DFT results

[r²SCAN] Na4AuSn in Fmmm: mean Bader charge on sodium atoms = 0.76 e, mean Bader charge on gold atoms = -1.17 e, mean Bader charge on tin atoms = -1.86 e
[r²SCAN+rVV10] Ba3SiO in Pnma: average volume per atom = 30.4 Å^3/atom
[r²SCAN] α-Zr2N2S: mean Bader charge on zirconium atoms = 2.34 e, mean Bader charge on nitrogen atoms = -1.68 e, mean Bader charge on sulfur atoms = -1.31 e
[r²SCAN with HSE06 band edges] NaY(PO4)F in C2/m, O interstitial, under the most favorable growth conditions for the defect (remark: further charges may be stable): formation energy E_f of the defect with charge +2 for a Fermi level at the top of the valence band = 1.33 eV, formation energy E_f of the defect with charge +1 for a Fermi level at the top of the valence band = 1.92 eV, formation energy E_f of the defect with charge 0 for a Fermi level at the top of the valence band = 3.12 eV, formation energy E_f of the defect with charge -1 for a Fermi level at the top of the valence band = 6.80 eV
[HSE06] Sc2SbS in R-3m, in the Sc2BiS lattice: calculated energy gap = 0.00 eV
[r²SCAN with spin–orbit coupling] YVMnGe2 in I-4m2: Y orbital moment for magnetization along the c axis = -0.002 μB, V orbital moment for magnetization along the c axis = -0.038 μB, m_orb(V) for M ∥ a = -0.032 μB
[r²SCAN+rVV10 shifted to the HSE06 gap] CuSe3I in R-3m: calculated absorption edge offset above Eg = 0.35 eV, direct absorption edge (α = 10 μm⁻¹) = 2.66 eV, linear absorption coefficient (direct transitions, 589 nm) = 0.00 per μm, ideal solar conversion efficiency of a 0.5 micron thick PV cell without phonon-assisted absorption = 13.7 %
[r²SCAN] SrPuO2(SeO3)2 in P-1: energy above the hull (EAH) = 32 meV/atom, cohesion energy = 4.73 eV per atom, calculated density = 5.16 g/cm^3, formation enthalpy with spin-orbit coupling = -2.015 eV per atom
[r²SCAN] YCoCuSi2 in I-4m2: imaginary dielectric function ε2 (interband only) at 0.5 eV = 31, imaginary dielectric function ε2 (interband only) at 0.75 eV = 31, imaginary dielectric function ε2 (interband only) at 1 eV = 25, imaginary dielectric function ε2 (interband only) at 1.25 eV = 20, imaginary dielectric function ε2 (interband only) at 1.5 eV = 18, imaginary dielectric function ε2 (interband only) at 2 eV = 16
[r²SCAN] GeO2 in C2/c: energy above the hull (EAH) = 114 meV/atom, cohesion energy = 4.89 eV per atom, calculated density = 3.03 g/cm^3 [expt.: GeO2 (phase not stated): cohesive energy 5.01 eV per atom (heats of formation), density 4.228 g/cm³ (given as specific gravity)]
[r²SCAN+rVV10] MgCd2Se2S in Cmc21, self-trapped hole (STH) (remark: no self-trapped carrier was found): self-trapping energy = 0.00 eV
[HSE06] KBaSeCl in P4/mmm: calculated direct gap Eg,dir = 3.254 eV
[r²SCAN+rVV10] Sn(CH3)2(SCN)2 in Pmmn: effective mass of holes in the c direction = 2.8 m0, hole effective mass along the a axis = 3.3 m0, hole effective mass along the b axis = 9.2 m0
[r²SCAN] xenotime holmium orthophosphate (remark: 4f levels left out): energy above the hull (EAH) = 0.0 meV/atom, calculated density = 6.12 g/cm^3
[r²SCAN+U] LaNi0.25Fe0.75O3 in R-3c, random alloy (remark: One of its two starts of the spins gave no result, and may have been far lower, so its energies are only upper limits): enthalpy of mixing = 23.4 meV/atom, solid-solution interaction parameter W = 0.623 eV per shared site, net spin magnetization = 0.80 Bohr magnetons per atom, calculated density = 6.69 g/cm^3, unit-cell volume increase over the Vegard value = 1.0 %
[r²SCAN+rVV10] C12H8Cl2N4Ni in P21/c: depth of the opposite-spin VBM below the overall VBM = 0.37 eV, opposite-spin conduction band edge above the CBM = 0.01 eV
[r²SCAN] CsPdP4O12 in P21: principal EFG component Vzz at the Cs site = -9.18 ×10²¹ V/m², quadrupole asymmetry parameter for cesium = 0.60, size of the Cs NMR quadrupolar coupling CQ = 0.762 MHz, highest Cs NQR frequency = 0.157 MHz
[r²SCAN] η-Hf3N2 in R-3m: elongation of the Wulff shape = 1.12, flatness of the equilibrium crystal shape = 1, largest {hkl} Wulff area fraction = 90.8 %, area-weighted mean surface energy from the Wulff construction = 1.87 J/m², 5 nm particle formation energy = -1.376 eV per atom, equilibrium crystal shape (ECS) sphericity Ψ = 0.84
[r²SCAN with spin–orbit coupling] LaV2Fe9 in R-3m: La orbital moment for magnetization along the c axis = -0.008 μB, V orbital moment for magnetization along the c axis = -0.053 μB, m_orb(V) for M ∥ a = -0.053 μB
[r²SCAN+rVV10 with HSE06 band edges] Ba3In2P4 in C2/c, P interstitial: charge-state transition level (+1/0) referenced to the VBM = 0.60 eV, charge-state transition level (+1/0) under the CBM = 1.22 eV, charge-state transition level (0/-1) referenced to the VBM = 0.72 eV, charge-state transition level (0/-1) under the CBM = 1.10 eV
[MACE-MPA-0 (machine-learned potential)] SnGe2SiSe8 in P-4: average volume per atom = 29.7 Å^3/atom
[r²SCAN] Mn2CuGe in P4/mmm: formation energy from the elements = -0.14 eV per atom
[r²SCAN] Y2MgPd3Ge4 in P-4m2: avg. Bader vol. (Y) = 16.2 Å^3, avg. Bader vol. (Mg) = 5.7 Å^3, avg. Bader vol. (Pd) = 22.0 Å^3, avg. Bader vol. (Ge) = 20.7 Å^3
[r²SCAN+U] CaTiVO5 in C2/c: hydrostatic pressure coefficient of the energy gap = 3.2 meV/GPa, calculated bandgap volume deformation potential αV = -0.35 eV, calculated hydrostatic deformation potential of the lowest direct gap (dE/d ln V) = -0.66 eV, relative change in magnetic moment per unit volumetric strain, (dM/M)/(dV/V) = 0.19, B = 110 GPa